Calculated properties

Crystal	Symmetry	Functional	Enthalpy of mixing ΔH_mix from the Pbcn end members SnO2 and HfO2 [meV per atom]
HfSn3O8	P2	HSE06	10.03